Simulation summary

HSE06 predicts that HgReCl6 (P-31c) has a calculated direct band gap of 2.52 eV.
HSE06 gives tetragonal Tl2NaRbTe4 (I422) a calculated direct band gap of 0.86 eV.
r2SCAN+rVV10 predicts that infinite-layer FeSrO2 has a calculated direct band gap of 1.00 eV.
HSEsol gives CsKS (P4/nmm) a calculated direct band gap of 3.33 eV, a crystallographic density Dx of 3.26 g/cc and a formation energy ΔEcp relative to the most competing phases of 17 meV atom⁻¹.
HSE06 predicts that orthorhombic Bi3LiO4I2 (Amm2) has a calculated direct band gap of 3.24 eV.
HSE06 predicts that triclinic TiLiSbO5 (P-1) has a calculated direct band gap of 4.42 eV.
HSE06 predicts that rhombohedral SrNaCl3 (R-3) has a calculated direct band gap of 6.69 eV.
HSE06 predicts that LiBaAs (P63/mmc) has a calculated direct band gap of 1.55 eV.
HSE06 predicts that rhombohedral SnLi3Sb3Te7 (R3) has a calculated direct band gap of 0.85 eV.
HSE06 gives rhombohedral Au3Cs3As2 (R-3m) a calculated direct band gap of 1.95 eV.
PBEsol predicts that tetragonal NaRbO (P4/nmm) has a calculated direct band gap of 2.37 eV.
HSE06 predicts that tetragonal Cs2CF6 (P-4) has a calculated direct band gap of 6.39 eV.